{"formula": "In₂GaAs₂Sb", "sg": "P3̄m1", "xc": "PBE", "unit cell volume (6 atoms) [Å³]": 144.2}
{"formula": "ordered Hg₀.₈Zn₀.₂Se", "sg": "R3m", "xc": "BLYP", "conventional cell volume (hexagonal axes) [Å³]": 903.5, "number of atoms in the cell": 30}
{"formula": "potassium cadmium bromide (K₂Cd₃Br₈)", "sg": "C2/m", "xc": "r2SCAN+rVV10", "unit cell volume (26 atoms) [Å³]": 855.7, "volume per atom [Å³]": 32.91}
{"formula": "4H-Ge", "sg": "P63/mmc", "xc": "GFN1-xTB (tight binding)", "conventional cell volume (8 atoms) [Å³]": 195.0}
{"formula": "pyrite-type SiO₂", "sg": "Pa3̄", "xc": "LDA", "conventional cell volume [Å³]": 87.23, "number of atoms in the cell": 12}
{"formula": "ordered Cs₀.₂₅Rb₀.₂₅K₀.₅I", "sg": "P2/m", "xc": "r2SCAN", "unit cell volume [Å³]": 396.6, "number of atoms in the cell": 8}
{"formula": "intermetallic Mg₅Rh₂", "sg": "Ibam", "xc": "r2SCAN", "unit cell volume (28 atoms) [Å³]": 495.6, "volume per atom [Å³]": 17.70}
{"formula": "Bi₂OTe₂", "sg": "C2/m", "xc": "r2SCAN+D3(BJ)", "unit-cell volume (20 atoms) [Å³]": 585.0}
{"formula": "hafnium titanium nitride (HfTiN₂)", "sg": "P4/mmm", "xc": "r2SCAN+rVV10", "volume of the unit cell [Å³]": 42.40, "number of formula units Z": 1}
{"formula": "hcp Ir", "sg": "P63/mmc", "xc": "optB88-vdW", "unit-cell volume [Å³]": 29.46, "number of atoms in the cell": 2, "volume per atom [Å³]": 14.73}
{"formula": "RbInP2Se7", "sg": "C2", "xc": "r2SCAN+rVV10", "unit cell volume [Å³]": 646.4, "number of atoms in the cell": 22, "volume per atom [Å³]": 29.38}
{"formula": "Sr₂LuPO₆", "sg": "Fm3̄m", "xc": "AM05", "unit cell volume [Å³]": 468.4, "number of formula units Z": 4, "volume per atom [Å³]": 11.71}
{"formula": "AgCNS", "sg": "Pnnm", "xc": "PET-OMat-S (machine-learned potential)", "unit cell volume [Å³]": 348.8, "number of formula units Z": 4}
{"formula": "Al₂PAs", "sg": "R3̄m", "xc": "GFN1-xTB (tight binding)", "cell volume (hexagonal axes) [Å³]": 551.7, "number of formula units Z": 6}
{"formula": "KSrNbTaO₆", "sg": "F4̄3m", "xc": "MACE-MPA-0 (machine-learned potential)", "cell volume V (Z = 4) [Å³]": 534.7}
{"formula": "intermetallic Fe₄CoRh₃", "sg": "Im3̄m", "xc": "r2SCAN", "unit-cell volume (Z = 2) [Å³]": 208.2}